First-principles data

Formula	Symmetry	Functional	Result
K4CuAgSb2	C2/m	r2SCAN+rVV10	average Bader volume per K atom 24.0 Å3; average Bader volume per Cu atom 27.8 Å3; average Bader volume per Ag atom 34.3 Å3; average Bader volume per Sb atom 50.7 Å3
monoclinic CdPb2O2At2	C2/m, no. 12	r2SCAN+rVV10	average Bader volume per Cd atom 17.4 Å3; average Bader volume per Pb atom 25.2 Å3; average Bader volume per O atom 14.3 Å3; average Bader volume per At atom 44.4 Å3
triclinic Cs2U2W2O13	P-1, no. 2	r2SCAN	average Bader volume per Cs atom 37.5 Å3; average Bader volume per U atom 14.3 Å3; average Bader volume per W atom 10.4 Å3; average Bader volume per O atom 16.6 Å3
cubic W2Co21B6	Fm-3m, no. 225	r2SCAN	average Bader volume per W atom 14.0 Å3; average Bader volume per Co atom 10.0 Å3; average Bader volume per B atom 7.3 Å3
monoclinic Cu3AgIn	C2/m, no. 12	r2SCAN	average Bader volume per Cu atom 13.0 Å3; average Bader volume per Ag atom 17.3 Å3; average Bader volume per In atom 17.6 Å3
monoclinic SrPd2In3	C2/m, no. 12	r2SCAN	average Bader volume per Sr atom 20.2 Å3; average Bader volume per Pd atom 25.0 Å3; average Bader volume per In atom 23.2 Å3
orthorhombic K4Cd2PbSn	Amm2, no. 38	r2SCAN	average Bader volume per K atom 26.6 Å3; average Bader volume per Cd atom 41.0 Å3; average Bader volume per Pb atom 59.5 Å3; average Bader volume per Sn atom 58.6 Å3
monoclinic C10H16O3	P2_1, no. 4	r2SCAN+rVV10	average Bader volume per C atom 8.0 Å3; average Bader volume per H atom 6.6 Å3; average Bader volume per O atom 17.5 Å3